r2SCAN meta-GGA run on LaRh₀.₇₅Lu₀.₂₅O₃ in Pnma, disordered solid solution finished: mixing enthalpy ΔH_mix = 9.7 meV/atom, interaction parameter Ω = 0.258 eV per shared site, density = 7.86 g/cc, excess volume relative to Vegard's law = -0.2 %
r2SCAN meta-GGA run on NiZn₀.₂₆₇Al₀.₇₃₃ in Pm3̄m, disordered solid solution finished: mixing enthalpy ΔH_mix = -1.8 meV/atom, interaction parameter Ω = -0.019 eV per shared site, spin magnetisation per atom = 0.00 μ_B/atom, density = 6.81 g/cc, excess volume relative to Vegard's law = 0.0 %
r2SCAN meta-GGA run on Cu₂Hg₀.₅Mn₀.₅SiSe₄ in Pmn2₁, disordered solid solution finished: mixing enthalpy ΔH_mix = 1.2 meV/atom, interaction parameter Ω = 0.039 eV per shared site, spin magnetisation per atom = 0.00 μ_B/atom, density = 5.62 g/cc, excess volume relative to Vegard's law = 0.0 %
r2SCAN meta-GGA run on Sc₀.₇₅Co₀.₂₅Pt₃ in Pm3̄m, disordered solid solution finished: mixing enthalpy ΔH_mix = 20.3 meV/atom, interaction parameter Ω = 0.432 eV per shared site, spin magnetisation per atom = 0.21 μ_B/atom, density = 17.02 g/cc, excess volume relative to Vegard's law = 0.2 %
r2SCAN meta-GGA run on PbHf₀.₅Zr₀.₅O₃ in Pbam, disordered solid solution finished: mixing enthalpy ΔH_mix = 0.3 meV/atom, interaction parameter Ω = 0.006 eV per shared site, density = 9.10 g/cc, excess volume relative to Vegard's law = 0.0 %
r2SCAN meta-GGA run on Hf0.938Cr0.062O2 in P21/c, random alloy finished: mixing enthalpy ΔH_mix = 16.3 meV/atom, interaction parameter Ω = 0.836 eV per shared site, spin magnetisation per atom = 0.04 μ_B/atom, density = 9.85 g/cc, excess volume relative to Vegard's law = 0.2 %
r2SCAN+rVV10 run on In₀.₂₅Sb₁.₇₅S₃ in Pnma, disordered solid solution (remark: The cell didn't keep the structure that is given, since its atoms moved up to 1.0 Å from their sites, so its values are those of a distorted form) finished: mixing enthalpy ΔH_mix = 6.7 meV/atom, interaction parameter Ω = 0.154 eV per shared site, density = 4.53 g/cc, excess volume relative to Vegard's law = -0.4 %
r2SCAN meta-GGA run on SrSn₀.₈₇₅Zr₀.₁₂₅O₃ in Pnma, disordered solid solution finished: mixing enthalpy ΔH_mix = -3.9 meV/atom, interaction parameter Ω = -0.179 eV per shared site, density = 6.25 g/cc, excess volume relative to Vegard's law = 0.0 %
r2SCAN meta-GGA run on Ba₂Mg₀.₅Zn₀.₅TeO₆ in Fm3̄m, disordered solid solution finished: mixing enthalpy ΔH_mix = -0.3 meV/atom, interaction parameter Ω = -0.011 eV per shared site, density = 6.68 g/cc, excess volume relative to Vegard's law = 0.0 %
r2SCAN+U run on Ta₂V₀.₂₅Cr₀.₇₅O₆ in P4₂/mnm, disordered solid solution finished: mixing enthalpy ΔH_mix = -4.5 meV/atom, interaction parameter Ω = -0.214 eV per shared site, density = 8.09 g/cc, excess volume relative to Vegard's law = -0.1 %
r2SCAN+rVV10 run on Ni₀.₂₅Pd₀.₇₅Te₂ in P3̄m1, disordered solid solution finished: mixing enthalpy ΔH_mix = 4.0 meV/atom, interaction parameter Ω = 0.064 eV per shared site, density = 8.04 g/cc, excess volume relative to Vegard's law = 0.3 %
r2SCAN+rVV10 run on PbSe₀.₃₇₁Te₀.₆₂₉ in Fm3̄m, disordered solid solution finished: mixing enthalpy ΔH_mix = 13.7 meV/atom, interaction parameter Ω = 0.117 eV per shared site, density = 8.17 g/cc, excess volume relative to Vegard's law = 0.1 %